First-principles data

Q: What does DFT (r2SCAN) give for Sc₄Sb₃Se (Pmm2)?
A: The 44 component of the elastic stiffness tensor in Voigt notation is 61.9 GPa, the 55 component of the elastic stiffness tensor in Voigt notation is 35.3 GPa and the 66 component of the elastic stiffness tensor in Voigt notation is 60.6 GPa.

Q: What does DFT (r2SCAN) give for Ru₂Lu₅O₁₂ (C2/m)?
A: The F_vib(50 K) is 63 meV per atom, the F_vib(100 K) is 62 meV per atom, the F_vib(200 K) is 52 meV per atom, the F_vib(298 K) is 35 meV per atom, the F_vib(600 K) is -55 meV per atom and the F_vib(1000 K) is -229 meV per atom.

Task: estimate the MACE-MPA-0 (machine-learned potential) result for Mn₂Hg₂S₃Te (Pm).
Answer: lowest zone-centre optic mode frequency (negative when imaginary) -32.00 cm^-1

Q: What does r²SCAN with HSE06 band edges give for Al at the Hf position (Al_{Hf}) in HfBa₃F₁₀ (Cmcm) (remark: further charges may be stable)?
A: The (0/-) thermodynamic transition level above the valence band edge is 3.43 eV and the (0/-) thermodynamic transition level below the conduction band edge is 5.52 eV.

Task: estimate the DFT (r2SCAN) result for Am₆ScO₁₂ (R3̄).
Answer: local magnetic moment on Am 5.02 μ_B

Q: What does DFT (r2SCAN) give for Al₄GaCo₅ (P4/mmm)?
A: The aluminum 3p occupation number per atom is 2.3 and the mean energy of the filled aluminum 3p states measured from the Fermi level is -4.51 eV.

Q: What does r²SCAN+U give for InMnMgO₄ (P4₁22) (T/K = 300)?
A: The frequency at 50% cumulative lattice thermal conductivity for 100 nm grains is 75 cm^-1 and the frequency at 90% cumulative lattice thermal conductivity for 100 nm grains is 197 cm^-1.

Q: What does r²SCAN+rVV10 give for Si2Te3 (P-31m) (at 300 K)?
A: The median group velocity of heat-carrying phonons along the direction of lowest thermal conductivity is 1.1 km s⁻¹ and the median τ of heat-carrying phonons along the direction of lowest κ is 34 ps.

Q: What does DFT-PBEsol give for Ag₂TeI₄ (I4/m) (ε_biax = +1.6% in the (100) plane, all other strains zero)?
A: The lowest zone-centre optic mode frequency (negative when imaginary) is 33.10 cm^-1.

Task: estimate the r²SCAN+rVV10 result for an orthorhombic BaGeO₃ (001)/orthorhombic PbZrO₃ (011) stack.
Answer: W_sep 1.16 J/m², closest atomic contact across the interface 2.08 angstrom and interface dipole Δ -1.17 eV

Q: What does r²SCAN+rVV10 give for Y₄CSb₂ (I4/mmm)?
A: The local magnetic moment on C is -0.04 μ_B.

Task: estimate the DFT (r2SCAN) result for SrVO₆P (P2₁/c).
Answer: root mean square displacement (RMSD) of Sr along the crystallographic a axis at 298 K 0.101 angstrom, RMS atomic displacement (Sr, b axis, 298 K) 0.085 angstrom, 298 K rms displacement ⟨u_c²⟩^(1/2) of strontium atoms 0.095 angstrom, root mean square displacement (RMSD) of V along the crystallographic a axis at 298 K 0.081 angstrom, RMS atomic displacement (V, b axis, 298 K) 0.070 angstrom and 298 K rms displacement ⟨u_c²⟩^(1/2) of vanadium atoms 0.075 angstrom

Q: What does r²SCAN with HSE06 band edges give for an As vacancy defect (Vac_{As}) in MgSiAsP (I2₁2₁2₁)?
A: The (3+/2+) thermodynamic transition level above the valence band edge is 0.12 eV, the (3+/2+) thermodynamic transition level below the conduction band edge is 1.77 eV, the (2+/+) thermodynamic transition level above the valence band edge is 0.15 eV, the (2+/+) thermodynamic transition level below the conduction band edge is 1.74 eV, the (+/0) thermodynamic transition level above the valence band edge is 0.88 eV and the (+/0) thermodynamic transition level below the conduction band edge is 1.01 eV.

Task: estimate the DFT (r2SCAN) result for W₂VTi (Immm).
Answer: Ti 3d PDOS at EF (states/eV/Ti atom) 1.17, V 3d PDOS at EF (states/eV/V atom) 1.10 and W 5d PDOS at EF (states/eV/W atom) 0.50

Q: What does DFT (r2SCAN) give for Sc₂YN₃ (Immm)?
A: The root mean square displacement (RMSD) of N along the crystallographic a axis at 298 K is 0.068 angstrom, the RMS atomic displacement (N, b axis, 298 K) is 0.069 angstrom and the 298 K rms displacement ⟨u_c²⟩^(1/2) of nitrogen atoms is 0.067 angstrom.

Q: What does r²SCAN+rVV10 give for TlAgBa₄I₂ (P2/m)?
A: The local magnetic moment on Ag is 0.05 μ_B.

Task: estimate the DFT-PBEsol result for Pt₂SrBaGe₆ (Amm2) (-0.5% uniaxial deformation along [001]).
Answer: lowest zone-centre optic mode frequency (negative when imaginary) 81.95 cm^-1

Task: estimate the r²SCAN+rVV10 on a learned potential's paths result for Te vacancy (Vac_{Te}) diffusion in Hf₂Te₃ (R3̄) (path: the easiest).
Answer: diffusion barrier 1.78 eV

Q: What does r²SCAN+rVV10 give for HfBa₂S₄ (I4/mmm)?
A: The B/G is 1.90, the longitudinal sound velocity is 4.64 km s⁻¹, the shear wave velocity is 2.58 km s⁻¹, the average speed of sound is 2.88 km s⁻¹, the Debye temperature is 285 K and the κL,min is 0.60 W/m·K.

Q: What does r²SCAN+SOC give for holes in Ag2SnSe2S (Cmc21) (remark: The undoped crystal's own electrons and holes change the coefficient by 10 μV/K or more up to 10¹⁸ per cm³ at 300 K, up to 10¹⁹ at 600 K and up to 10²⁰ at 900 K, and the second set's often at heavier doping and lower temperature too. Those values, of which some even have their sign reversed, hang on the gap, and on giving electrons and holes the same relaxation time. r2SCAN usually makes a gap too narrow. HSE06 gives these bands a gap of 0.80 eV)?
A: The maximum power factor divided by relaxation time at 300 K with a Seebeck coefficient magnitude of at least 100 μV/K is 9.5 ×10¹⁰ W/(m K² s).

Q: What does hybrid DFT (HSE06) give for FeLuNaO₃ (Cmcm)?
A: The theoretical minimum direct band gap is 2.45 eV.

Task: estimate the r²SCAN+U result for cubic V₂HfO₇ (Pa3̄).
Answer: crystallographic density Dx 3.73 g cm⁻³ and decomposition energy ΔEd (compound minus competing phases) -39 meV per atom

Task: estimate the DFT (r2SCAN) result for Sc2CoAgGa4 (Amm2).
Answer: 11 component of the elastic stiffness tensor in Voigt notation 153 GPa, 12 component of the elastic stiffness tensor in Voigt notation 104 GPa, 13 component of the elastic stiffness tensor in Voigt notation 63.3 GPa, 22 component of the elastic stiffness tensor in Voigt notation 168 GPa, 23 component of the elastic stiffness tensor in Voigt notation 53.9 GPa and 33 component of the elastic stiffness tensor in Voigt notation 183 GPa

Q: What does DFT (r2SCAN) give for Ru₂KRb₃O₈ (P3̄m1)?
A: The CBM effective mass is 11.00 m₀.